First-principles data

Compound  Space group  Functional  Result
MgZnGa2  P4/mmm  DFT-r2SCAN  avg. Bader vol. (Mg) 6.0 Å3; avg. Bader vol. (Zn) 18.6 Å3; avg. Bader vol. (Ga) 21.5 Å3
BaCa2Ag2  P21/m  DFT-r2SCAN  avg. Bader vol. (Ba) 35.1 Å3; avg. Bader vol. (Ca) 18.8 Å3; avg. Bader vol. (Ag) 48.5 Å3